Simulation summary

At the DFT-r2SCAN level, La3AgAl2 (P4/mmm) shows a hull distance of 56 meV atom⁻¹, a cohesive energy per atom of 3.98 eV/atom, an electronic DOS g(EF) of 0.56 per eV per atom, a band-structure Sommerfeld coefficient γ_band of 7.92 mJ/(mol K²) and a density ρ of 5.79 g/cm³.